Computed values

Crystal & Space group & Theory & ρλ along the worst axis [×10⁻¹⁶ Ω m²] \\
\hline
AgSmAs$_2$ & Pnma, #62 & r2SCAN meta-GGA & 553 \\